Calculated properties

Na2MgSiO4 in Pc (temperature: 300) was studied in GGA-PBEsol, where its κL in the highest-conductivity direction (BTE, PBEsol, 300 K) equals 6.68 W/(m·K), its average lattice thermal conductivity of the isotopically pure crystal at 300 K (BTE, PBEsol) equals 5.57 W/(m·K), its four-phonon scattering fraction for heat-carrying phonons at 300 K (BTE, PBEsol) equals 9.8 %, its thermal-conductivity-weighted median phonon mean free path Λ50 at 300 K (Boltzmann transport, PBEsol) equals 42.7 nm, its κL along a at 300 K (PBEsol, phonon BTE) equals 5.34 W/(m·K) and its PBEsol phonon thermal conductivity in the b direction at 300 K from Boltzmann transport theory equals 4.68 W/(m·K).